First-principles data

- BSe, 2D sheet, two monolayers stacked with a 180° twist, selenium above selenium: PET-OMAD-S+D3(BJ) (machine-learned potential) interlayer binding energy of the bilayer 0.376 J m⁻²